Simulation summary

Hf3SnO8 (P-1, #2) by HSE06 => volume 11.6 Å³ per atom
KMn4Se8 (R-3m, #166) by r2SCAN => formation energy -0.69 eV per atom
BaYb2Si3O10 (P21/m, #11) by r2SCAN => hole mass (at 6° from c) 10 m_e, hole mass (at 6° from the normal to the bc plane) 39 m_e
Ba2Au4Sn3Bi (P-4m2, #115) by r2SCAN => mean Bader basin volume (Ba) 27.5 Å³, mean Bader basin volume (Au) 28.2 Å³, mean Bader basin volume (Sn) 24.7 Å³, mean Bader basin volume (Bi) 28.7 Å³
Pd7Pb (Fm-3m, #225), constrained to the Ag7Pb lattice by PET-OMat-S (machine-learned potential) => longitudinal speed of sound in a polycrystal 2.644 km/s, transverse speed of sound in a polycrystal 1.180 km/s, elastic Debye temperature 148.0 K
scheelite YNbO4, substitutional W impurity at the Nb site (W_Nb) by DD-RSH-CAM => transition level above valence band (+1/0) 4.45 eV, transition level below conduction band (+1/0) 2.18 eV
Mn2TiS4 (Imma, #74) by r2SCAN => field gradient Vzz (Ti) 1.14 ×10²¹ V/m², field gradient's asymmetry (Ti) 0.22, quadrupole coupling size (Ti) 6.81 MHz, highest NQR line (Ti) 1.45 MHz
ZrSiO4 (I41/amd), N on O's site by HSE06 (remark: the host may rearrange around N_O(+4)) => metastable transition level above valence band (+4/+3) 1.41 eV, metastable transition level below conduction band (+4/+3) 5.04 eV
(131)-oriented Mn2RuAl3 surface (Pmma, #51) by r2SCAN => work function 4.59 eV
RbPHSe3 (C2/m, #12) by r2SCAN+rVV10 shifted to the HSE06 gap => refractive index at long wavelengths 2.32, electronic permittivity 5.40, refractive index at 589 nm 2.51, birefringence at long wavelengths 0.134, birefringence at 589 nm 0.124, onset of direct absorption at 1 per μm 2.54 eV
Sr2NiIr3Ga4 (P-4m2, #115) by r2SCAN => states at the Fermi level per eV per atom of its element (Sr 4d) 0.25, states at the Fermi level per eV per atom of its element (Ni 3d) 0.35, states at the Fermi level per eV per atom of its element (Ir 5d) 0.39, states at the Fermi level per eV per atom of its element (Ga 4s) 0.059, states at the Fermi level per eV per atom of its element (Ga 4p) 0.30
SrInZn2Ga (Imm2) by HSE06 => density of states within about 0.2 eV of the Fermi level 0.323 states/eV per atom
Co3Te4 (Fd-3m, #227) by r2SCAN => volume 21.9 Å³ per atom
Zr2IrCo (R-3m, #166), [110]–[001] shear strain: +1.5% by r2SCAN => calculated band gap 0.00 eV
K2Be2F7 (C2/m, #12) by r2SCAN => calculated whole band gap of the insulating spin 8.53 eV
MnGaAl (P42/mmc, #131) by SevenNet-l3i5 (machine-learned potential) => elastic constant C44 47.33 GPa, Poisson's ratio (Hill average) 0.277, longitudinal speed of sound in a polycrystal 5.727 km/s, transverse speed of sound in a polycrystal 3.183 km/s, elastic Debye temperature 419.4 K